DFT results

1. Ti6SiBi2 (P-62m): DFT-r2SCAN hydrostatic bulk modulus 106 GPa